DFT results

EV93 run on cubic LaK2O6I [No. 225], N(O), 4.17% N substitution finished: net spin moment of the cell = 1.004 μB, largest spin moment on one atom = 0.484 μB
r2SCAN+rVV10 run on ilmenite-type VCuO3 [No. 148] finished: volume = 9.8 Å³/atom